r2SCAN predicts that Cr2Ru3Rh4 intermetallic (space group P-1, #2) has an energy above the ground-state hull of 70 meV/atom, an E_coh per atom of 5.32 eV atom⁻¹, a density of states at the Fermi level of 0.88 per eV per atom, a bare Sommerfeld coefficient of 18.72 mJ/(mol K²) and a D_calc of 11.23 g cm⁻³. r2SCAN+rVV10 gives Sr2IrSbN (space group P4/mmm, #123) an energy above the ground-state hull of 76 meV/atom, an E_coh per atom of 4.65 eV atom⁻¹, a density of states at the Fermi level of 0.42 per eV per atom, a bare Sommerfeld coefficient of 4.95 mJ/(mol K²), a D_calc of 6.93 g cm⁻³ and a formation energy with SOC of -0.833 eV atom⁻¹. r2SCAN predicts that AgAu2Bi (space group P4/mmm) has an energy above the ground-state hull of 116 meV/atom, an E_coh per atom of 2.93 eV atom⁻¹, a density of states at the Fermi level of 0.36 per eV per atom, a bare Sommerfeld coefficient of 3.44 mJ/(mol K²), a D_calc of 14.35 g cm⁻³ and a formation energy with SOC of 0.110 eV atom⁻¹. r2SCAN predicts that scandium cobalt ruthenium carbide (ScCo2RuC) (space group P4/mmm, #123) has an energy above the ground-state hull of 55 meV/atom, an E_coh per atom of 5.72 eV atom⁻¹, a density of states at the Fermi level of 0.35 per eV per atom, a bare Sommerfeld coefficient of 4.15 mJ/(mol K²) and a D_calc of 7.72 g cm⁻³. r2SCAN predicts that CaNiGa (space group Pnma) has an energy above the ground-state hull of 47 meV/atom, an E_coh per atom of 3.62 eV atom⁻¹, a density of states at the Fermi level of 0.52 per eV per atom, a bare Sommerfeld coefficient of 3.66 mJ/(mol K²) and a D_calc of 5.13 g cm⁻³. r2SCAN predicts that YPtAl intermetallic (space group P21/m, #11) has an energy above the ground-state hull of 26 meV/atom, an E_coh per atom of 5.68 eV atom⁻¹, a density of states at the Fermi level of 0.54 per eV per atom, a bare Sommerfeld coefficient of 3.84 mJ/(mol K²), a D_calc of 8.75 g cm⁻³ and a formation energy with SOC of -1.210 eV atom⁻¹. r2SCAN+rVV10 gives potassium plutonium hafnium selenide (K2PuHfSe4) (space group P2/m, #10) an energy above the ground-state hull of 30 meV/atom, an E_coh per atom of 4.53 eV atom⁻¹, a density of states at the Fermi level of 0.51 per eV per atom, a bare Sommerfeld coefficient of 9.68 mJ/(mol K²), a D_calc of 6.17 g cm⁻³ and a formation energy with SOC of -1.632 eV atom⁻¹. r2SCAN gives thulium nickel boride (TmNiB4) (space group Pbam, #55) an energy above the ground-state hull of 24 meV/atom, a density of states at the Fermi level of 0.29 per eV per atom, a bare Sommerfeld coefficient of 4.02 mJ/(mol K²) and a D_calc of 8.04 g cm⁻³.